Computed values

Crystal  Symmetry  Functional  Result
CoSbS  P213  r2SCAN+rVV10  volume of the unit cell 196.1 Å³; number of formula units Z 4
In4Pd8Ti6ZrHfSb4  C2, #5  r2SCAN  unit-cell volume 962.6 Å³; number of atoms in the cell 48